Simulation summary

Calculations on amorphous HfO2-Sc2O3-La2O3 (molar ratio 70.1:16.2:13.6) with r²SCAN+rVV10 (remark: a learned potential made the glass) yield an electronic dielectric constant of 4.34 and a static dielectric constant of 21.4.
With r²SCAN+rVV10, we obtain for monoclinic Ba2CaLaSe4 (P2/m) an absorption of a small sphere in water (400 to 700 nm) of 1.6 μm²/μm³ and an absorption of a small sphere in water (700 to 1350 nm) of 20 μm²/μm³.
Calculations on triclinic C13H15NO6 (P-1) with r²SCAN+rVV10 yield a nearest neighbours (H–O) of 1.01 Å, a nearest neighbours (H–N) of 1.03 Å, a nearest neighbours (C–H) of 1.08 Å, a nearest neighbours (C–O) of 1.22 Å and a nearest neighbours (C–C) of 1.33 Å.
With r2SCAN, we obtain for cubic Ta6PdAu (Pm-3) a states at the Fermi level of 1.47 per eV per atom.
With r²SCAN+SOC, we obtain for tetragonal FrNaH2 (P4/nmm) an energy of formation of -0.24 eV per atom.
Calculations on CsBa2Co2F11 (I-4m2) with r²SCAN+U yield an electron mass (in the ab plane) of 42 m_e.
Calculations on rhombohedral Ni2HfSnO6 (R3) (T = 600 K) with r²SCAN+U yield a lattice thermal conductivity of 6.2 W/(m K), an isotopically pure lattice thermal conductivity of 6.2 W/(m K), a lattice thermal conductivity in 100 nm grains of 3.9 W/(m K), a lattice thermal diffusivity of 1.8 mm²/s, an isochoric heat capacity of 3.46 MJ/(m³ K) and a heat capacity weighted anharmonic linewidth percent of frequency of 3.5.
With r²SCAN+D4, we obtain for monoclinic C5H10N2Te2 (C2/c) a volume of 11.0 Å³ per atom.
Calculations on orthorhombic Pd3Bi (Pmmn) with r2SCAN yield an elastic constant (C44) of 27.6 GPa, an elastic constant (C55) of 9.0 GPa and an elastic constant (C66) of 30.6 GPa.
With r²SCAN+D3(BJ), we obtain for orthorhombic PtNO2F6 (Cmmm) ([010] axis strained uniaxially by +1.6%) a density of states within about 0.2 eV of the Fermi level of 0.552 states/eV per atom, a spin polarisation near the Fermi level of -94.75 %, a largest spin moment on one atom of 0.478 μB, an energy relative to the unstrained cell of 0.227 meV/atom and a uniaxial stress, positive in tension of 0.610 GPa.
With r2SCAN, we obtain for Co2AlGa2 (P-3m1) an energy of formation of -0.24 eV per atom.
Calculations on triclinic C2H8N4O4Se (P-1) with r²SCAN+rVV10 yield an energy above hull of 121 meV/atom, a cohesive energy of 4.15 eV/atom and a density of 2.18 g/cm³.
With r2SCAN, we obtain for tetragonal Pd5GaSb (P4/mmm) a reflectance (450 nm) of 60 %, a reflectance (550 nm) of 67 %, a reflectance (633 nm) of 70 % and a reflectance (650 nm) of 70 %.
With r²SCAN+U shifted to the HSE06 gap, we obtain for Cr2P4O13 (P21/c) an onset of direct absorption at 1 per μm of 4.91 eV, a calculated onset above band gap of 0.20 eV, an onset of direct absorption at 10 per μm of 6.38 eV, a direct absorption at 589 nm of 0.00 per μm and an efficiency of an ideal solar cell 0.5 μm thick by direct absorption of 0.0 %.
Calculations on Co2MnGe (Fm-3m) with PBE+D3 yield a spin moment of Co of 1.04 μB and a spin moment of Mn of 2.93 μB. Measurements on it find an ordered moment of 0.75 μB (for Co, spin moment, neutron scattering) and an ordered moment of 3.6 μB (L21, for Mn).
With r2SCAN, we obtain for a small electron polaron in orthorhombic MgSiAsP (I2_12_12_1) (remark: no self-trapped carrier was found) a trapping energy of 0.00 eV.